Computed values

Rb2NbS3 in P-1; HSE06 hybrid DFT; computed band gap: 1.94 eV
Ba2SrRe2N6 in C2/m; r2SCAN meta-GGA; volume per atom: 19.4 Å3/atom
VMo in Cmmm; r2SCAN meta-GGA; reflectance dip wavelength: 420 nm; reflectivity at the dip: 53 %
K2PtSb2 in Cmcm; B1WC; computed band gap: 1.44 eV
Pm-3m CoGa(110) on Fm-3m K2O(110), fit 3; r2SCAN+rVV10 with HSE06 band edges (remark: this method failed a lab check: a barrier's change between two metals on one substrate); electron Schottky barrier: 1.65 eV; hole Schottky barrier: 1.57 eV
C6H8O4Zn in P-1, conduction-band electrons; HSE06 + SOC; max. power factor/τ (T = 300 K): 7.8 ×10¹⁰ W/(m K² s); max. power factor/τ (T = 600 K): 11 ×10¹⁰ W/(m K² s); max. power factor/τ (T = 900 K): 12 ×10¹⁰ W/(m K² s)
Ca2CuGa6 in P-3m1; r2SCAN meta-GGA; orbital-resolved DOS at EF for Ca 3d (eV⁻¹ per Ca atom): 0.40; orbital-resolved DOS at EF for Cu 3d (eV⁻¹ per Cu atom): 0.16; orbital-resolved DOS at EF for Ga 4s (eV⁻¹ per Ga atom): 0.074; orbital-resolved DOS at EF for Ga 4p (eV⁻¹ per Ga atom): 0.34
GaTa3N6 in Cmc21; r2SCANh; computed minimum direct band gap: 2.10 eV; computed band gap in the presence of spin-orbit coupling: 1.89 eV; density: 10.91 g cm⁻³; E_compound − E_competing phases: 159 meV/atom